First-principles data

FeCoNi3 (space group Cmcm); DFT-LDA; total spin moment: 6.08 μB/formula unit
RuPd2O6 (space group P-31m, #162); r2SCAN+rVV10+SOC (remark: another spin order may be lower); total magnetic moment per formula unit: 1.98 μB
PtIrF8 (space group C2); r2SCAN meta-GGA; total spin moment: 1.0 μB/formula unit
cubic cobalt(II) oxide (space group Fm-3m, #225); DFT (PBEsol) (remark: not the ground state; doubtful); total spin moment: 2.67 μB/formula unit
HfPb9 (space group P4/mmm, #123); r2SCAN+rVV10; net moment: 0.00 μB/formula unit
FeNiSe (space group P-3m1, #164); SOGGA (remark: another spin order may be lower); total magnetic moment: 2.81 μB/formula unit
Mn2FeSi3 (space group Cmmm); r2SCAN meta-GGA (remark: another spin order may be lower); total spin moment: 5.47 μB per formula unit
Mg4SiS6 (space group Cc); r2SCAN meta-GGA; total magnetic moment per formula unit: 0.00 μB